Computed values

1. monoclinic C18H16N2S4 (P21/c, #14): r2SCAN+rVV10 distance to the next valence band 0.00 eV
2. monoclinic KBaBO3 (C2/m, #12): r2SCAN+rVV10 volume 15.2 Å³/atom
3. tetragonal SrNiPdAs2 (P4/nmm, #129): r2SCAN plasma frequency 4.02 eV, rms Fermi velocity 4.49 ×10⁵ m/s, resistivity times mean free path 15.9 ×10⁻¹⁶ Ω m², lowest plasma frequency 1.51 eV, highest plasma frequency 4.80 eV, resistivity times mean free path along best axis 11.3 ×10⁻¹⁶ Ω m²
4. Ca8AgGa2 (C2/m): r2SCAN width of hyperbolic range 0.00 eV, mean interband ε2 from 800 to 2500 nm 34
5. orthorhombic YbCrSb3 (Pbcm, #57): r2SCAN nearest neighbours (Cr–Sb) 2.76 Å, nearest neighbours (Sb–Sb) 3.05 Å, nearest neighbours (Yb–Sb) 3.19 Å
6. rhombohedral rubidium hexafluorobismuthate (RbBiF6) (R-3, #148): r2SCAN mean Bader charge (Rb) 0.94 e, mean Bader charge (Bi) 3.01 e, mean Bader charge (F) -0.66 e
7. tetragonal Ru3GaGe2 (P4/mmm, #123): r2SCAN quadrupole coupling size (Ge) 1.30 MHz, highest NQR line (Ge) 0.217 MHz
8. Pd4SbP (Cmc21): r2SCAN states at Fermi level with spin-orbit coupling 0.31 per eV per atom
9. monoclinic Na2Zn3O4 (C2/c, #15), (110)-oriented surface: r2SCAN surface energy 0.67 J/m2
10. trigonal RbAc5P4Te2 (P-3m1, #164): r2SCAN theoretical least direct gap 0.87 eV, theoretical band gap with spin-orbit coupling 0.50 eV
11. monoclinic GaTeF (Pm, #6): r2SCAN+rVV10 bulk modulus 27 GPa
12. hexagonal ordered MoSe0.5S1.5 (P-6m2, #187), neutral point defect V_{Mo}, 1b lattice site, (x, y, z) = (0, 0, 0.5), Mo-rich chemical potential limit: r2SCAN+rVV10 unrelaxed formation energy 6.20 eV, change of net moment 0.0 μB